Calculated properties

chalcopyrite InGaP2; PBEsol; unit-cell volume: 360.6 Å³; number of formula units Z: 4
CsRb2BiF6 (space group R3); HISS+SOC; unit cell volume (hexagonal axes, Z = 3): 709.4 Å³
tetragonal NbRhCo2 (space group P4/mmm); r2SCAN; unit cell volume (4 atoms): 50.68 Å³
tetragonal ordered In0.5Al0.5N (space group P-4m2); r2SCAN; unit cell volume: 51.12 Å³; number of atoms in the cell: 4